First-principles data

Task: estimate the r2SCAN result for Sc6SiP2Te3 (C2/m).
Answer: field gradient Vzz (Si) 0.20 ×10²¹ V/m², field gradient's asymmetry (Si) 0.74, field gradient Vzz (P) -0.12 ×10²¹ V/m² and field gradient's asymmetry (P) 0.23

Task: estimate the r²SCAN+rVV10 result for YScBiSe (R3m).
Answer: field gradient Vzz (Bi) -3.20 ×10²¹ V/m², field gradient's asymmetry (Bi) 0.00, quadrupole coupling size (Bi) 32.6 MHz, highest NQR line (Bi) 5.44 MHz, field gradient Vzz (Se) -2.88 ×10²¹ V/m² and field gradient's asymmetry (Se) 0.00

Q: What does r2SCAN give for AgTaF6 (No. 163)?
A: The field gradient Vzz (F) is 5.10 ×10²¹ V/m² and the field gradient's asymmetry (F) is 0.18.

Task: estimate the r2SCAN result for Sm3AgSiS7 (No. 173).
Answer: field gradient Vzz (Ag) 17.1 ×10²¹ V/m², field gradient's asymmetry (Ag) 0.00, field gradient Vzz (Si) -1.06 ×10²¹ V/m² and field gradient's asymmetry (Si) 0.00

Q: What does r2SCAN give for Ni9Zn2Sb (P4/mmm)?
A: The field gradient Vzz (Zn) is 0.41 ×10²¹ V/m², the field gradient's asymmetry (Zn) is 0.00, the quadrupole coupling size (Zn) is 1.21 MHz, the highest NQR line (Zn) is 0.362 MHz, the field gradient Vzz (Sb) is 4.06 ×10²¹ V/m² and the field gradient's asymmetry (Sb) is 0.00.

Task: estimate the r²SCAN+rVV10 result for Tl4MgCl6 (No. 167).
Answer: field gradient Vzz (Mg) -0.006 ×10²¹ V/m², field gradient's asymmetry (Mg) 0.00, quadrupole coupling size (Mg) 0.028 MHz, highest NQR line (Mg) 0.008 MHz, field gradient Vzz (Cl) 2.60 ×10²¹ V/m² and field gradient's asymmetry (Cl) 0.57

Task: estimate the r2SCAN result for Nb3P (P42/n).
Answer: field gradient Vzz (P) 2.12 ×10²¹ V/m² and field gradient's asymmetry (P) 0.60

Q: What does r2SCAN give for IrPd2Sn4 (No. 166)?
A: The field gradient Vzz (Pd) is -6.88 ×10²¹ V/m², the field gradient's asymmetry (Pd) is 0.00, the quadrupole coupling size (Pd) is 110 MHz and the highest NQR line (Pd) is 33.0 MHz.

Task: estimate the r²SCAN+rVV10 result for EuI2 (Pnma).
Answer: field gradient Vzz (Eu) -3.96 ×10²¹ V/m², field gradient's asymmetry (Eu) 0.77, quadrupole coupling size (Eu) 86.4 MHz and highest NQR line (Eu) 23.8 MHz

Q: What does r2SCAN give for Rh4Pt4Sb (No. 139)?
A: The field gradient Vzz (Sb) is -4.87 ×10²¹ V/m², the field gradient's asymmetry (Sb) is 0.00, the quadrupole coupling size (Sb) is 63.9 MHz and the highest NQR line (Sb) is 19.2 MHz.

Q: What does r2SCAN give for Zn2SeS (No. 115)?
A: The field gradient Vzz (S) is -1.47 ×10²¹ V/m², the field gradient's asymmetry (S) is 0.00, the quadrupole coupling size (S) is 2.47 MHz and the highest NQR line (S) is 1.23 MHz.

Task: estimate the r²SCAN+rVV10 result for KAgMg2Cl6 (C2/c).
Answer: field gradient Vzz (K) -1.01 ×10²¹ V/m², field gradient's asymmetry (K) 0.31, quadrupole coupling size (K) 1.47 MHz, highest NQR line (K) 0.745 MHz, field gradient Vzz (Ag) -11.1 ×10²¹ V/m² and field gradient's asymmetry (Ag) 0.10